ordered Ba0.75Sr0.25CoO3 in No. 25 by r2SCAN+U → ΔE_hull 11 meV/atom, calculated density 5.95 g/cm^3
Se2SrTe in No. 6, negative charge carriers (e⁻) by r2SCAN+SOC (remark: The undoped crystal's own electrons and holes change the coefficient by 10 μV/K or more up to 10¹⁸ per cm³ at 600 K and up to 10¹⁹ at 900 K, and the second set's often at heavier doping and lower temperature too. Those values hang on the gap, and on giving electrons and holes the same relaxation time. r2SCAN usually makes a gap too narrow. HSE06 gives these bands a gap of 0.78 eV) → absolute Seebeck coefficient S(T = 300 K) at doping level N = 1e+18 cm⁻³ -347 μV/K, absolute Seebeck coefficient S(T = 300 K) at doping level N = 1e+19 cm⁻³ -173 μV/K, absolute Seebeck coefficient S(T = 300 K) at doping level N = 1e+20 cm⁻³ -77 μV/K, absolute Seebeck coefficient S(T = 300 K) at doping level N = 1e+21 cm⁻³ -35 μV/K
wolframite-type gallium orthotantalate in No. 13, negative charge carriers (e⁻) by HSE06+SOC → absolute Seebeck coefficient S(T = 900 K) at doping level N = 1e+18 cm⁻³ -735 μV/K, absolute Seebeck coefficient S(T = 900 K) at doping level N = 1e+19 cm⁻³ -537 μV/K, absolute Seebeck coefficient S(T = 900 K) at doping level N = 1e+20 cm⁻³ -342 μV/K, absolute Seebeck coefficient S(T = 900 K) at doping level N = 1e+21 cm⁻³ -166 μV/K
ordered Sb2Se1.25S0.25Te1.5 in No. 8, +3% axial strain along [100] at fixed cross-section by rev-vdW-DF2 → harmonic mean of the directional hole effective masses 0.545 m₀, energy relative to the unstrained structure 2.715 meV/atom, uniaxial stress (tension positive) 0.931 GPa
KMoO6Os in No. 149 by r2SCAN (remark: doubtful: two programs disagree under PBEsol) → magnetization M 0.3 μB per atom
AsTe2 in No. 14, temperature: 900, bands: hse06, carriers: electrons, doping: 19 by strained cells' levels (r2SCAN, without spin-orbit coupling) → deformation potential Ξ of the conduction band 1.9 eV
Ge34Sb34Te32 glass by r2SCAN+rVV10 (remark: a learned potential made the glass) → harmonic lattice specific heat C_V at 500 K 0.230 J/(g K), harmonic lattice specific heat C_V at 600 K 0.231 J/(g K)
half-Heusler RhSnTa by r2SCAN → mean Bader charge on tantalum atoms 1.38 e, mean Bader charge on rhodium atoms -1.52 e, mean Bader charge on tin atoms 0.14 e
film of orthorhombic GeAsSe(001) on tetragonal Ca4P2O(001) by r2SCAN+rVV10 with HSE06 band edges → barrier height for holes going from GeAsSe to Ca4P2O -1.17 eV, barrier height for electrons going from Ca4P2O to GeAsSe -0.933 eV
CsKS in No. 194 by LMBJ → m_e* 0.41 m₀
silver tantalate in No. 167 by r2SCANh → magnetization M 0.0 μB per atom
Ag6CaSb2 in No. 123 by WC → average DOS within approximately ±0.2 eV of the Fermi level 0.314 states/eV per atom
Ba5Ca in C2/m by r2SCAN → stiffness matrix element C44 10.0 GPa, stiffness matrix element C55 6.6 GPa, stiffness matrix element C66 9.5 GPa, stiffness matrix element C15 -2.9 GPa, stiffness matrix element C25 -0.3 GPa, stiffness matrix element C35 2.8 GPa
La3IrO7 in Cmcm by r2SCAN → cell volume per atom 14 A^3/atom
4H-SiC in P63mc, Mg on Si's site next to interstitial H by HSE06 → total magnetic moment in charge state +1 2 Bohr magnetons, total magnetic moment in charge state 0 1 Bohr magnetons, total magnetic moment in charge state -1 0 Bohr magnetons
ordered K0.4Li0.6F in No. 38 by r2SCAN → ΔE_f -3.0 eV per atom
La2SbZn in No. 38 by r2SCAN+rVV10 → electronic DOS at the Fermi energy 0.75 per eV per atom
Sc3C in R-3m by r2SCAN → magnetization M 0.0 μB per atom
Bi2SiO5 in Cmc21, Pb on Bi's site by HSE06 → trap level E_t − E_v (+1/-1) 1.02 eV, trap depth E_c − E_t (+1/-1) 3.00 eV
AgMoNaO4 in No. 62 by r2SCAN → electron effective mass m_n* (density of states) 0.89 m₀, effective density of states for electrons at room temperature 2.1e+19 cm^-3, energy separation between the two lowest conduction bands 0.53 eV, effective mass of holes 3.0 m₀, effective hole mass for density of states calculations 6.3 m₀, hole effective density of states (Nv) at room temperature 4e+20 cm^-3
Mn2Si2Y in No. 139, (103) face, outermost layer Mn, subsurface Si by r2SCAN → work function φ 3.8 eV
C8H9N3O2S2 in No. 2 by r2SCAN+rVV10 → ΔE_hull 252 meV/atom, E_coh 4.69 eV per atom, calculated density 1.70 g/cm^3
FeN3Sr3 in No. 63 by r2SCAN → maximum sphere-projected spin moment 2.18 Bohr magnetons
amorphous Si0.8Nb0.2O2.1 gate dielectric on GaN by dielectric-dependent PBE0 (remark: a learned potential made the glass) → calculated gate dielectric bandgap 7.522 eV